Simulation summary

At the DFT (r2SCAN) level, LaB6 (lanthanum boride) (space group Pm-3m, #221) shows an EFG Vzz (La) of 0.00 ×10²¹ V/m², an EFG Vzz (B) of -1.00 ×10²¹ V/m², an EFG asymmetry (B) of 0.00, a size of the B NMR quadrupolar coupling CQ of 0.985 MHz and a frequency of the uppermost B NQR line of 0.493 MHz. According to r2SCAN+U, Ba3La2Cr2Ti3O15 (space group Cmmm, #65) has an EFG Vzz (La) of -5.35 ×10²¹ V/m², an EFG asymmetry (La) of 0.80, a size of the La NMR quadrupolar coupling CQ of 26.7 MHz, a frequency of the uppermost La NQR line of 5.33 MHz, an EFG Vzz (Cr) of -0.60 ×10²¹ V/m² and an EFG asymmetry (Cr) of 0.57.